DFT results

When V2BrCl3 (space group C2/m) is calculated with r²SCAN+U+rVV10, the field gradient Vzz (Br) is -0.52 ×10²¹ V/m², the field gradient's asymmetry (Br) is 0.25, the quadrupole coupling size (Br) is 3.92 MHz and the highest NQR line (Br) is 1.98 MHz.
We ran DFT (r2SCAN) on Ta2Ru5AlB2 (space group P4/mbm, no. 127) and found that its field gradient Vzz (Ta) is 10.2 ×10²¹ V/m², its field gradient's asymmetry (Ta) is 0.09, its quadrupole coupling size (Ta) is 781 MHz, its highest NQR line (Ta) is 167 MHz, its field gradient Vzz (Al) is 0.59 ×10²¹ V/m² and its field gradient's asymmetry (Al) is 0.00.
When FeZrF6 (space group Immm) is calculated with r²SCAN+U, the field gradient Vzz (Fe) is 20.9 ×10²¹ V/m², the field gradient's asymmetry (Fe) is 0.05, the field gradient Vzz (Zr) is -1.47 ×10²¹ V/m², the field gradient's asymmetry (Zr) is 0.03, the quadrupole coupling size (Zr) is 6.24 MHz and the highest NQR line (Zr) is 1.87 MHz.
When Zn2PdCl6 (space group C2/c, no. 15) is calculated with r²SCAN+rVV10, the field gradient Vzz (Zn) is -4.18 ×10²¹ V/m², the field gradient's asymmetry (Zn) is 0.35, the quadrupole coupling size (Zn) is 12.3 MHz and the highest NQR line (Zn) is 3.62 MHz.
When InTiSe2 (space group P-6m2) is calculated with DFT (r2SCAN), the field gradient Vzz (In) is 2.35 ×10²¹ V/m², the field gradient's asymmetry (In) is 0.00, the quadrupole coupling size (In) is 43.9 MHz, the highest NQR line (In) is 7.31 MHz, the field gradient Vzz (Ti) is -3.32 ×10²¹ V/m² and the field gradient's asymmetry (Ti) is 0.00.
We ran DFT (r2SCAN) on V3Mo2Cr (space group Cmmm, no. 65) and found that its field gradient Vzz (Cr) is -0.65 ×10²¹ V/m², its field gradient's asymmetry (Cr) is 0.05, its quadrupole coupling size (Cr) is 2.37 MHz and its highest NQR line (Cr) is 1.19 MHz.
We ran r²SCAN+rVV10 on Hg2TaV2S6 (space group P-1, no. 2) and found that its field gradient Vzz (Ta) is 14.0 ×10²¹ V/m², its field gradient's asymmetry (Ta) is 0.83, its quadrupole coupling size (Ta) is 1072 MHz, its highest NQR line (Ta) is 213 MHz, its field gradient Vzz (V) is -3.20 ×10²¹ V/m² and its field gradient's asymmetry (V) is 0.35.
When TiNi15Si4 (space group P4/mmm, no. 123) is calculated with DFT (r2SCAN), the field gradient Vzz (Ti) is 1.01 ×10²¹ V/m², the field gradient's asymmetry (Ti) is 0.00, the quadrupole coupling size (Ti) is 6.02 MHz and the highest NQR line (Ti) is 1.29 MHz.
We ran DFT (r2SCAN) on Na3RhF6 (space group P2_1/c, no. 14) and found that its field gradient Vzz (Rh) is -0.97 ×10²¹ V/m² and its field gradient's asymmetry (Rh) is 0.58.
When Na2Sc2NpSe6 (space group C2/m, no. 12) is calculated with r²SCAN+rVV10, the field gradient Vzz (Na) is -0.174 ×10²¹ V/m², the field gradient's asymmetry (Na) is 0.16, the quadrupole coupling size (Na) is 0.437 MHz, the highest NQR line (Na) is 0.219 MHz, the field gradient Vzz (Sc) is 0.25 ×10²¹ V/m² and the field gradient's asymmetry (Sc) is 0.26.
When MnFe3Ga2 (space group C2/c, no. 15) is calculated with DFT (r2SCAN), the field gradient Vzz (Mn) is -0.81 ×10²¹ V/m², the field gradient's asymmetry (Mn) is 0.57, the quadrupole coupling size (Mn) is 6.49 MHz and the highest NQR line (Mn) is 1.85 MHz.
We ran DFT (r2SCAN) on Sr3Rh3P (space group C2/m) and found that its field gradient Vzz (P) is 2.66 ×10²¹ V/m² and its field gradient's asymmetry (P) is 0.50.
When Zr3Cu2Al (space group P4/mmm, no. 123) is calculated with DFT (r2SCAN), the field gradient Vzz (Cu) is -0.69 ×10²¹ V/m², the field gradient's asymmetry (Cu) is 0.00, the quadrupole coupling size (Cu) is 3.68 MHz, the highest NQR line (Cu) is 1.84 MHz, the field gradient Vzz (Al) is -2.44 ×10²¹ V/m² and the field gradient's asymmetry (Al) is 0.00.
We ran DFT (r2SCAN) on BaMgF4 (space group Cmcm, no. 63) and found that its field gradient Vzz (Ba) is 8.70 ×10²¹ V/m², its field gradient's asymmetry (Ba) is 0.38, its quadrupole coupling size (Ba) is 49.6 MHz, its highest NQR line (Ba) is 25.4 MHz, its field gradient Vzz (Mg) is 1.69 ×10²¹ V/m² and its field gradient's asymmetry (Mg) is 0.28.
When La2CuPuS5 (space group Cmc2_1, no. 36) is calculated with DFT (r2SCAN), the field gradient Vzz (Cu) is 4.17 ×10²¹ V/m², the field gradient's asymmetry (Cu) is 0.03, the quadrupole coupling size (Cu) is 22.2 MHz and the highest NQR line (Cu) is 11.1 MHz.
We ran r²SCAN+rVV10 on Ba2CaTe3 (space group P-3m1, no. 164) and found that its field gradient Vzz (Ba) is -1.40 ×10²¹ V/m², its field gradient's asymmetry (Ba) is 0.00, its quadrupole coupling size (Ba) is 8.00 MHz, its highest NQR line (Ba) is 4.00 MHz, its field gradient Vzz (Ca) is 0.50 ×10²¹ V/m² and its field gradient's asymmetry (Ca) is 0.00.
We ran DFT (r2SCAN) on Sr6Au3Zn (space group P2_1/m, no. 11) and found that its field gradient Vzz (Zn) is -1.35 ×10²¹ V/m², its field gradient's asymmetry (Zn) is 0.09, its quadrupole coupling size (Zn) is 3.97 MHz and its highest NQR line (Zn) is 1.19 MHz.
We ran DFT (r2SCAN) on Sr2Al7 (space group P-3m1, no. 164) and found that its field gradient Vzz (Sr) is 1.53 ×10²¹ V/m², its field gradient's asymmetry (Sr) is 0.00, its quadrupole coupling size (Sr) is 11.3 MHz and its highest NQR line (Sr) is 1.88 MHz.
When GdCu4Tl (space group F-43m, no. 216) is calculated with DFT (r2SCAN), the field gradient Vzz (Gd) is -0.03 ×10²¹ V/m², the field gradient Vzz (Cu) is -5.65 ×10²¹ V/m², the field gradient's asymmetry (Cu) is 0.00, the quadrupole coupling size (Cu) is 30.1 MHz, the highest NQR line (Cu) is 15.0 MHz and the field gradient Vzz (Tl) is -0.24 ×10²¹ V/m².
We ran DFT (r2SCAN) on SrCa2Al9 (space group R-3m, no. 166) and found that its field gradient Vzz (Sr) is 1.64 ×10²¹ V/m², its field gradient's asymmetry (Sr) is 0.00, its quadrupole coupling size (Sr) is 12.1 MHz, its highest NQR line (Sr) is 2.01 MHz, its field gradient Vzz (Ca) is 0.28 ×10²¹ V/m² and its field gradient's asymmetry (Ca) is 0.00.
We ran DFT (r2SCAN) on Pd8InGa2 (space group Immm) and found that its field gradient Vzz (In) is -2.33 ×10²¹ V/m², its field gradient's asymmetry (In) is 0.91, its quadrupole coupling size (In) is 43.6 MHz, its highest NQR line (In) is 6.75 MHz, its field gradient Vzz (Ga) is 2.36 ×10²¹ V/m² and its field gradient's asymmetry (Ga) is 0.87.
When Ba4BiBr3 (space group Cmmm, no. 65) is calculated with r²SCAN+rVV10, the field gradient Vzz (Bi) is -9.59 ×10²¹ V/m², the field gradient's asymmetry (Bi) is 0.15, the quadrupole coupling size (Bi) is 97.9 MHz and the highest NQR line (Bi) is 16.3 MHz.
When C13H13NO5 (space group Pc, no. 7) is calculated with r²SCAN+rVV10, the field gradient Vzz (N) is -2.76 ×10²¹ V/m², the field gradient's asymmetry (N) is 0.10, the quadrupole coupling size (N) is 1.36 MHz and the highest NQR line (N) is 1.06 MHz.
When C15H10CdO6 (space group P2/c, no. 13) is calculated with r²SCAN+rVV10, the field gradient Vzz (Cd) is -7.87 ×10²¹ V/m² and the field gradient's asymmetry (Cd) is 0.48.
When SmRhIn2 (space group Cmcm, no. 63) is calculated with DFT (r2SCAN), the field gradient Vzz (Rh) is 7.53 ×10²¹ V/m², the field gradient's asymmetry (Rh) is 0.60, the field gradient Vzz (In) is 8.23 ×10²¹ V/m², the field gradient's asymmetry (In) is 0.22, the quadrupole coupling size (In) is 154 MHz and the highest NQR line (In) is 25.5 MHz.
We ran DFT (r2SCAN) on La2CuSn2 (space group C2/m) and found that its field gradient Vzz (Cu) is 1.00 ×10²¹ V/m², its field gradient's asymmetry (Cu) is 0.36, its quadrupole coupling size (Cu) is 5.33 MHz and its highest NQR line (Cu) is 2.72 MHz.
When Rb3KAu2Sb2 (space group Pm, no. 6) is calculated with r²SCAN+rVV10, the field gradient Vzz (K) is -0.28 ×10²¹ V/m², the field gradient's asymmetry (K) is 0.30, the quadrupole coupling size (K) is 0.414 MHz and the highest NQR line (K) is 0.210 MHz.
We ran r²SCAN+rVV10 on BaHgSiSe4 (space group Ama2, no. 40) and found that its field gradient Vzz (Ba) is 5.45 ×10²¹ V/m², its field gradient's asymmetry (Ba) is 0.75, its quadrupole coupling size (Ba) is 31.1 MHz, its highest NQR line (Ba) is 17.0 MHz, its field gradient Vzz (Si) is -0.96 ×10²¹ V/m² and its field gradient's asymmetry (Si) is 0.70.
We ran DFT (r2SCAN) on MgPd6Cu2 (space group P4_2/mnm, no. 136) and found that its field gradient Vzz (Mg) is -0.48 ×10²¹ V/m², its field gradient's asymmetry (Mg) is 0.34, its quadrupole coupling size (Mg) is 2.29 MHz, its highest NQR line (Mg) is 0.673 MHz, its field gradient Vzz (Cu) is -0.76 ×10²¹ V/m² and its field gradient's asymmetry (Cu) is 0.17.
We ran DFT (r2SCAN) on La8CoZn2 (space group C2/m) and found that its field gradient Vzz (Co) is 1.11 ×10²¹ V/m², its field gradient's asymmetry (Co) is 0.33, its quadrupole coupling size (Co) is 11.3 MHz, its highest NQR line (Co) is 2.39 MHz, its field gradient Vzz (Zn) is -2.81 ×10²¹ V/m² and its field gradient's asymmetry (Zn) is 0.45.
We ran DFT (r2SCAN) on LaTc2Si2B (space group P4/mmm, no. 123) and found that its field gradient Vzz (La) is -15.2 ×10²¹ V/m², its field gradient's asymmetry (La) is 0.00, its quadrupole coupling size (La) is 75.7 MHz, its highest NQR line (La) is 16.2 MHz, its field gradient Vzz (Tc) is 9.30 ×10²¹ V/m² and its field gradient's asymmetry (Tc) is 0.84.
When Pd14InTe (space group P4/mmm) is calculated with DFT (r2SCAN), the field gradient Vzz (In) is -2.19 ×10²¹ V/m², the field gradient's asymmetry (In) is 0.00, the quadrupole coupling size (In) is 40.9 MHz, the highest NQR line (In) is 6.82 MHz, the field gradient Vzz (Te) is -4.71 ×10²¹ V/m² and the field gradient's asymmetry (Te) is 0.00.